crystal  space group  theory  result
InAl4P2As3  Imm2  MACE-MPA-0+D3(BJ) (machine-learned potential)  conventional cell volume 453.0 Å³; number of atoms in the cell 20
Ga₁₀NiCe₂  I4/mmm, #139  r2SCAN  conventional cell volume 484.4 Å³; number of formula units Z 2; volume per atom 18.63 Å³
Al₂In₂N₃As  Pmm2, #25  LDA  conventional cell volume 119.9 Å³; number of formula units Z 1
VPd3Pt  Cmcm  r2SCAN  conventional cell volume 293.2 Å³; number of atoms in the cell 20
CoNa₂F₄  Pbam, #55  r2SCAN+U  conventional cell volume (Z = 2) 168.1 Å³; volume per atom 12.01 Å³
In₂PSb  P3m1, #156  PBE  conventional cell volume 125.2 Å³; number of formula units Z 1
ordered Cd₀.₅Zn₀.₅Te  P3m1, #156  PBE+D3(BJ)  conventional cell volume (4 atoms) 127.5 Å³
PdMg₂Sr  R3m, #160  SevenNet-l3i5 (machine-learned potential)  conventional cell volume (hexagonal axes, 12 atoms) 328.3 Å³
GaRhWTi  Imm2, #44  HISS  conventional cell volume 116.5 Å³; number of atoms in the cell 8; volume per atom 14.56 Å³
AsGaO₂S  P4mm, #99  PBEsol  conventional cell volume (5 atoms) 70.35 Å³
CuRbGe₂Te₃  P6₃/m, #176  r2SCAN+rVV10  conventional cell volume (14 atoms) 435.1 Å³
tetragonal LaOF  P4/nmm  LDA  conventional cell volume 92.82 Å³; number of atoms in the cell 6; volume per atom 15.47 Å³
InAlPAs  P3m1  revPBE+D3(BJ)  conventional cell volume 94.62 Å³; number of formula units Z 1
SnMoScN  P6₃mc, #186  MACE-MPA-0 (machine-learned potential)  conventional cell volume (8 atoms) 126.1 Å³
Al₂TiGe  Pmma, #51  r2SCAN  conventional cell volume 127.3 Å³; number of formula units Z 2
Ni₂LuYSb₂  P4̄m2, #115  PBEsol  conventional cell volume (Z = 1) 120.6 Å³